DFT results

DFT-r2SCAN gives ErLiO2 (I41/amd, tetragonal) (remark: has imaginary modes) a phonon ω_min (imaginary modes negative) of -22 cm-1, a highest phonon frequency ω_max of 696 cm-1 and a highest LO phonon frequency at Γ of 692 cm-1.